First-principles data

At the DFT (r2SCAN) level, InSb3Se6 (space group P21/m, monoclinic) shows a volume of the conventional unit cell of 578.8 Å³, a number of formula units Z of 2 and a volume per atom of 28.94 Å³. At the DFT (r2SCAN) level, YAsO3 (space group R3m) shows a unit-cell volume (hexagonal axes) of 260.7 Å³ and a number of atoms in the cell of 15. At the r2SCAN+U level, CuBe4O4F (space group R-3m, rhombohedral) shows a unit-cell volume (hexagonal axes, 30 atoms) of 233.1 Å³ and a volume per atom of 7.770 Å³. At the EAM (force field) level, CoPd2Ni3 (space group C2) shows a conventional cell volume of 150.3 Å³ and a number of atoms in the cell of 12. According to DFT-PBEsol, NiFe (space group Pm-3m) has a cell volume of 22.14 Å³ and a number of atoms in the cell of 2. At the SevenNet-l3i5 (machine-learned potential) level, ordered CuTe0.5Se0.5 (space group P-6m2, hexagonal) shows a unit cell volume of 276.4 Å³ and a number of atoms in the cell of 12. At the PET-MAD-S 1.6+D3(BJ) (machine-learned potential) level, Tl3Ga3Se4Te2 (space group Cm, monoclinic) shows a unit cell volume of 711.4 Å³, a number of atoms in the cell of 24 and a volume per atom of 29.64 Å³. At the DFT (r2SCAN) level, Fe4Co4Ni5 (space group I4/m, tetragonal) shows a unit cell volume (Z = 2) of 286.8 Å³ and a volume per atom of 11.03 Å³. At the DFT-PBE level, BaPbHf2O6 (space group P4/mmm, tetragonal) shows a cell volume (Z = 1) of 145.3 Å³ and a volume per atom of 14.53 Å³. At the DFT (r2SCAN) level, RbTlO2 (space group Fdd2, orthorhombic) shows a cell volume (32 atoms) of 615.7 Å³. According to GFN1-xTB (tight binding), B4P3Sb (space group Amm2, orthorhombic) has a unit cell volume (Z = 2) of 209.7 Å³ and a volume per atom of 13.10 Å³. According to DFT-PBEsol, LiTiPdAl (space group F-43m) has a unit cell volume (Z = 4) of 225.7 Å³. According to MACE-MPA-0 (machine-learned potential), Zr3Ni4Si3Ge (space group Imm2, orthorhombic) has a volume of the conventional unit cell (Z = 2) of 322.1 Å³. According to SevenNet-0 (machine-learned potential), AgAu2InSb2 (space group P-4m2) (remark: doubtful: it relaxed to a cell whose proportions differ from the given one's by over 8%) has a unit cell volume (6 atoms) of 147.8 Å³ and a volume per atom of 24.64 Å³. According to MS0, Mo2B3 (space group Imm2) has a unit cell volume of 96.33 Å³ and a number of formula units Z of 2. At the r2SCAN+U level, K2LiCrF6 (space group Fm-3m, cubic) shows a conventional cell volume (40 atoms) of 500.8 Å³. According to MS2, Li9Sc26Ru18 (space group P4mm, tetragonal) has a cell volume V of 986.3 Å³ and a number of atoms in the cell of 53. At the DFT-PBE level, Rb2LiBaCl5 (space group I4/mcm, tetragonal) shows a unit cell volume of 1030 Å³ and a number of atoms in the cell of 36. At the DFT (r2SCAN) level, Mg2PdCu (space group Fm-3m, cubic) shows a volume of the unit cell (Z = 4) of 247.8 Å³ and a volume per atom of 15.49 Å³. According to DFT (r2SCAN), YFeCo (space group P-6m2, hexagonal) has a unit cell volume (Z = 1) of 53.25 Å³. At the DFT-PBEsol level, ordered In0.5Al0.5N (space group P3m1, trigonal) shows a volume of the unit cell of 51.61 Å³ and a number of atoms in the cell of 4. At the DFT (r2SCAN) level, InGa2AlBi2Sb2 (space group Pmm2, orthorhombic) shows a unit cell volume of 256.3 Å³, a number of formula units Z of 1 and a volume per atom of 32.04 Å³. According to DFT (r2SCAN), K2NiP (space group Cmcm) has a cell volume (Z = 4) of 406.7 Å³. At the DFT (r2SCAN) level, CuSnBi (space group F-43m, cubic) shows a cell volume of 291.8 Å³, a number of formula units Z of 4 and a volume per atom of 24.32 Å³. At the DFT (r2SCAN) level, Pb3Mg2Se5 (space group R-3m, rhombohedral) shows a unit cell volume (hexagonal axes, 30 atoms) of 774.1 Å³ and a volume per atom of 25.80 Å³. At the LAK level, RuTe2 (space group Pa-3) shows a unit cell volume (Z = 4) of 283.1 Å³. According to DFT-PBEsol, Ga4HfGeSi2O14 (space group Cm, monoclinic) has a cell volume of 504.8 Å³ and a number of atoms in the cell of 44. According to DFT (r2SCAN), Hg8SeTe7 (space group Pmm2, orthorhombic) has a unit cell volume of 556.0 Å³ and a number of formula units Z of 1. According to SevenNet-0 (machine-learned potential), RbNaBeF4 (space group P63) has a volume of the unit cell (Z = 2) of 239.8 Å³ and a volume per atom of 17.13 Å³. At the DFT-PBEsol level, Sr2Cu2CdGe3 (space group Amm2, orthorhombic) shows a conventional cell volume of 338.4 Å³ and a number of formula units Z of 2. At the PET-OMAD-S (machine-learned potential) level, Be2ScWS3O3 (space group P1, triclinic) shows a volume of the conventional unit cell of 129.8 Å³, a number of formula units Z of 1 and a volume per atom of 12.98 Å³. At the DFT (LDA) level, LiTaRuSn (space group F-43m) shows a cell volume V of 239.5 Å³ and a number of formula units Z of 4.